DFT results

Compound, Space group, Method, Result
LaAsO3, "P21/c, #14", r²SCAN, mh* (11° from a) 0.91 m0; hole eff. mass (b direction) 14 m0; effective mass of holes at 11° to the ab-plane normal 15 m0
NaNi2S3, "P-3m1, #164", r²SCAN, ab-plane hole mass 4.0 m0; hole effective mass along c 3.3 m0
LaPrGeCl2, "P3m1, #156", r²SCAN+rVV10, ab-plane hole mass 0.92 m0; hole effective mass along c 11 m0
CsCu2NbTe4, Pna21, r²SCAN+rVV10, a-axis hole effective mass 0.59 m0; hole effective mass along c 0.83 m0; hole eff. mass (b direction) 1.9 m0
CsPaGeO5, "C2/c, #15", r²SCAN, hole effective mass at 3 degrees from the crystallographic c direction 0.98 m0; hole eff. mass (b direction) 5.2 m0; hole effective mass at 3° from the normal to the bc plane 11 m0
NaW6CCl18, "P1, #1", r²SCAN+U+rVV10, mh* at 9° from [1−11] 11 m0; effective mass of holes at 26° to the ac-plane normal 21 m0
CsCuICl6, P1, r²SCAN+rVV10, effective mass of holes at 12° to the ab-plane normal 2.5 m0; hole mass mh at 13° off the b-axis 9.4 m0; hole effective mass at 7° from the normal to the bc plane 14 m0
KAc2TaO6, "C2/m, #12", r²SCAN, hole eff. mass (b direction) 2.5 m0; a-axis hole effective mass 5.5 m0; effective mass of holes along c* 36 m0
LiUCl4, "I41/a, #88", r²SCAN+U, ab-plane hole mass 32 m0; hole effective mass along c 22 m0
C16H17NO4S2, "P-1, #2", r²SCAN+rVV10, a-axis hole effective mass 3.4 m0
LaZnSbO, "R-3m, #166", r²SCAN, ab-plane hole mass 0.29 m0; hole effective mass along c 2.4 m0
CsAcCoO4, "P21/m, #11", r²SCAN+U, hole effective mass at 9° from the normal to the bc plane 25 m0; hole effective mass at 9 degrees from the crystallographic c direction 44 m0
Na2CeYS4, P2/m, r²SCAN, hole eff. mass (b direction) 14 m0
Rb3Ag2MgF9, "P-3m1, #164", r²SCAN, ab-plane hole mass 1.5 m0; hole effective mass along c 4.3 m0
C5H8O4, "C2/c, #15", r²SCAN+rVV10, effective mass of holes in the [10−1] direction 1.0 m0; hole eff. mass (b direction) 6.3 m0; mh* at 19° from [101] 42 m0
Mg14AlCrO16, "Pmmm, #47", r²SCAN+U, a-axis hole effective mass 5.9 m0; hole eff. mass (b direction) 7.4 m0; hole effective mass along c 34 m0
CaMn6SiO12, "I41/acd, #142", r²SCAN+U, ab-plane hole mass 3.4 m0; hole effective mass along c 2.5 m0
CaHgCl2, R-3m, r²SCAN+rVV10, ab-plane hole mass 0.92 m0
In2NpBr8, "C2/m, #12", r²SCAN+rVV10, effective mass of holes at 9° to the ab-plane normal 1.2 m0; hole eff. mass (b direction) 3.2 m0; mh* (9° from a) 14 m0
LiGaThCl6, P-31c, r²SCAN+rVV10, ab-plane hole mass 1.1 m0; hole effective mass along c 0.77 m0
Na3AgH4, "Pmn21, #31", r²SCAN, hole effective mass along c 0.51 m0; a-axis hole effective mass 3.4 m0; hole eff. mass (b direction) 5.0 m0
AgClF, "C2/c, #15", r²SCAN, hole eff. mass (b direction) 0.40 m0; mh* (7° from a) 0.48 m0; effective mass of holes at 7° to the ab-plane normal 5.3 m0
Ag2CoV2S6, "C2/m, #12", r²SCAN, hole effective mass at 23 degrees from the crystallographic c direction 3.3 m0; mh* at 13° from [101] 7.3 m0; hole eff. mass (b direction) 10 m0
rubidium tetrachloromanganate(II), "I4/mmm, #139", r²SCAN+U+rVV10, ab-plane hole mass 6.3 m0; hole effective mass along c 4.1 m0